Computed values

Eu3Ge5 (Cmcm, No. 63), 151Eu Mössbauer effect / DFT (r2SCAN) / mean isomer shift against EuF3: -9.1 mm/s